| compound | symmetry | theory | computed band gap [eV] |
|---|---|---|---|
| Li4SeO5 | C2/c | hybrid DFT (HSE06) | 4.97 |